| Formula | Symmetry | Method | Remark | Result |
|---|---|---|---|---|
| titanium vanadium oxide (TiVO4) | Cmmm, No. 65 | PBE | - | volume of the conventional unit cell (12 atoms) 124.4 Å³; volume per atom 10.37 Å³ |
| YRh3Zn2 intermetallic | P6/mmm, No. 191 | r2SCAN | - | volume of the conventional unit cell 99.30 Å³; number of atoms in the cell 6; volume per atom 16.55 Å³ |
| Ta4RuRh3Ga2Al2 | Imm2, No. 44 | PBEsol | doubtful: it relaxed to a cell whose proportions differ from the given one's by over 8% | volume of the conventional unit cell 357.8 Å³; number of formula units Z 2 |
| RhIn4 intermetallic | P4/mmm, No. 123 | PET-MAD-S 1.6 (machine-learned potential) | - | volume of the conventional unit cell (5 atoms) 118.8 Å³ |